Calculated properties

r2SCAN + SOC gives Mn6Co5Zn (space group Cmmm) a magneto-crystalline anisotropy energy E_MCA of 0.010 meV per magnetic atom, a magnetic hardness parameter √(K/(μ₀M_s²)) of 0.19 and a spin part of the magnetisation of 2.14 T.

r2SCAN + SOC predicts that Cs2 Mn1 Ni1 S4 (space group Fddd) has a magneto-crystalline anisotropy energy E_MCA of 0.044 meV per magnetic atom.

r2SCAN + SOC predicts that Cr1 O6 Sb1 Sr2 (space group C2/m) has a magneto-crystalline anisotropy energy E_MCA of 0.0005 meV per magnetic atom.